Calculated properties

Compound; Symmetry; Functional; Result
RhAsSe; P213; LDA; volume of the conventional unit cell (Z = 4) 204.6 Å³
Cr2CN; Pmm2; r²SCAN; cell volume V (Z = 1) 32.24 Å³
InGa2N3; I-4m2; r²SCAN; "volume of the conventional unit cell 152.8 Å³; number of atoms in the cell 12"
Li3In2; R-3m; LAK; volume of the unit cell (hexagonal axes, Z = 3) 299.7 Å³